{"formula": "rutile SnO2", "case": "vacancy-assisted diffusion of substitutional hafnium on tin sites, q=-4", "xc": "r²SCAN", "remark": "r2SCAN's barrier changed by -0.36 eV from the smaller supercell to the larger, so it may not be converged in the cell's size; this method missed its lab check", "migration barrier along [0 0 1] [eV]": 3.38}
{"formula": "Sn2MgLa", "sg": "I-42m", "xc": "r²SCAN", "dν/dP of the highest-wavenumber mode [cm-1/GPa]": 6.9, "−d ln ω_max/d ln V": 1.91, "lowest mode Grüneisen constant from 50 cm-1 upwards": 0.4, "K [GPa]": 57}
{"formula": "In3OsHf2", "sg": "P63/mmc", "xc": "r²SCAN", "average volume per atom [Å3/atom]": 20}
{"formula": "MnNiLa2O6", "sg": "Fm-3m", "xc": "r2SCAN+U", "principal component of the electric field gradient at the lanthanum site [×10²¹ V/m²]": 0.00, "principal component of the electric field gradient at the nickel site [×10²¹ V/m²]": 0.00, "principal component of the electric field gradient at the manganese site [×10²¹ V/m²]": 0.00, "principal component of the electric field gradient at the oxygen site [×10²¹ V/m²]": 6.40, "asymmetry parameter η of the O EFG tensor": 0.00, "magnitude of the O quadrupole coupling constant [MHz]": 3.96}
{"formula": "Ga2LaGe2", "sg": "P-3m1", "xc": "r2SCAN+SOC", "formation enthalpy [eV atom⁻¹]": -0.5}
{"formula": "MnGeTeO6", "sg": "P-31c", "case": "at T = 600 K", "xc": "r2SCAN+U", "median velocity of phonons carrying heat along the worst-conducting direction [km/s]": 2.1, "median relaxation time of heat-carrying phonons along the lowest-κ direction [ps]": 6.4}
{"formula": "PtBaAs2", "sg": "Cmcm", "xc": "r²SCAN", "product of resistivity and electron mean free path along the least favourable axis [×10⁻¹⁶ Ω m²]": 56.2}
{"formula": "FeCo3La4O12", "sg": "P-1", "xc": "r2SCAN+U", "per-atom electron population of the occupied La(5d) states": 1.1, "lanthanum 5d band centre (filled states only, valence band top at zero) [eV]": -3.02, "per-atom electron population of the occupied La(4f) states": 0.2, "lanthanum 4f band centre (filled states only, valence band top at zero) [eV]": -2.12, "per-atom electron population of the occupied Co(3d) states": 7.0, "cobalt 3d band centre (filled states only, valence band top at zero) [eV]": -3.17}